First-principles data

Ca8Pd3Au in P422 by DFT-PBEsol -> cell volume (12 atoms) 323.2 Å³
V2Ti3Si4 in P21/c by DFT (r2SCAN) -> unit cell volume 258.5 Å³, number of atoms in the cell 18
orthorhombic ordered Zr0.5Ti0.5N in Pmmn by DFT (r2SCAN) -> unit cell volume (8 atoms) 86.71 Å³
PbCl4 in I-42m by sX-LDA -> unit cell volume 285.0 Å³, number of formula units Z 2, volume per atom 28.50 Å³
Y2CoGa8 in P4/mmm by r2SCAN+rVV10 -> cell volume V 192.7 Å³, number of formula units Z 1
tetragonal SrPd4Sn4 intermetallic in I4/m by DFT (r2SCAN) -> unit cell volume (18 atoms) 427.3 Å³, volume per atom 23.74 Å³
rhombohedral magnesium aluminum selenide MgAl2Se4 in R-3m by r2SCAN+D3(BJ) -> unit cell volume (hexagonal axes, 21 atoms) 498.7 Å³, volume per atom 23.75 Å³
hexagonal zirconium molybdenum carbide Zr2MoC in P-6m2 by BEEF-vdW -> unit cell volume 135.0 Å³, number of atoms in the cell 8
CuPd2 in I4/mmm by DFT-PBEsol -> unit cell volume 81.18 Å³, number of formula units Z 2
tetragonal Ti3Ag2Ga intermetallic in P4/mmm by DFT-PBEsol -> unit cell volume 95.39 Å³, number of atoms in the cell 6
orthorhombic Ag4Cu3In3 intermetallic in Amm2 by DFT-PBEsol -> cell volume V 342.6 Å³, number of atoms in the cell 20
tetragonal CrGa intermetallic in P4/nmm by DFT-PBEsol -> unit cell volume (Z = 2) 51.17 Å³
RbIrS2 in R-3m by DFT-PBEsol -> unit cell volume (hexagonal axes, Z = 3) 245.4 Å³, volume per atom 20.45 Å³
orthorhombic barium zinc oxide BaZnO2 in Cmcm by SevenNet-0 (machine-learned potential) -> unit cell volume 259.1 Å³, number of atoms in the cell 16, volume per atom 16.19 Å³
monoclinic Li4Sn2S5O in Cm by DFT-PBEsol -> unit-cell volume (Z = 2) 479.6 Å³, volume per atom 19.99 Å³
Hf6Nb6SnSi3 in R-3 by DFT-PBEsol -> unit-cell volume (hexagonal axes) 866.0 Å³, number of atoms in the cell 48
PbCdSn2S4 in I4/mmm by r2SCANh -> volume of the unit cell 382.6 Å³, number of atoms in the cell 16
cubic Pt13Sn3 intermetallic in Im-3m by DFT-PBE -> cell volume V 526.7 Å³, number of formula units Z 2, volume per atom 16.46 Å³
layered LiMoO2 in R-3m by PET-OMAD-S (machine-learned potential) -> conventional cell volume (hexagonal axes) 105.5 Å³, number of atoms in the cell 12
trigonal tantalum zirconium tungsten carbide Ta3ZrW2C3 in P3m1 by HISS -> unit cell volume (9 atoms) 122.2 Å³
YSc2GaN4 in I-4m2 by DFT-PBEsol -> cell volume V 187.4 Å³, number of formula units Z 2, volume per atom 11.72 Å³
trigonal Ge2SbGaTe5 in P3m1 by rev-vdW-DF2 -> unit cell volume 255.5 Å³, number of atoms in the cell 9, volume per atom 28.38 Å³
orthorhombic barium terbium magnesium oxide BaTb2MgO5 in Pnma by DFT (r2SCAN) -> unit-cell volume (Z = 4) 502.2 Å³
Ga3AlP2As2 in Cm by GFN1-xTB (tight binding) -> cell volume V 362.9 Å³, number of formula units Z 2
orthorhombic cadmium zinc sulfide CdZnS2 in Pmn21 by SevenNet-l3i5 (machine-learned potential) -> volume of the unit cell 184.1 Å³, number of formula units Z 2, volume per atom 23.01 Å³
orthorhombic niobium palladium silicide Nb2PdSi2 in Immm by PET-OMAD-S (machine-learned potential) -> cell volume V (Z = 2) 150.4 Å³
tetragonal calcium lanthanum nitride CaLaN in P4/nmm by SG4 -> cell volume V 157.9 Å³, number of atoms in the cell 6
tetragonal ordered PtAl0.5Ga0.5 in P4/mmm by vdW-DF3-opt2 -> volume of the conventional unit cell 59.00 Å³, number of atoms in the cell 4
CaGdMg6 in Fm-3m by DFT (r2SCAN) -> cell volume V (Z = 4) 840.6 Å³
trigonal CdHgSSe in P3m1 by Stillinger-Weber (force field) -> volume of the unit cell 211.2 Å³, number of formula units Z 2
monoclinic Sr4Zn2SbP3 in Cm by MACE-MPA-0 (machine-learned potential) -> unit-cell volume 542.9 Å³, number of formula units Z 2
trigonal cesium copper manganese iodide CsCuMn2I8 in P-3 by r2SCAN+U+rVV10 -> conventional cell volume 443.4 Å³, number of formula units Z 1, volume per atom 36.95 Å³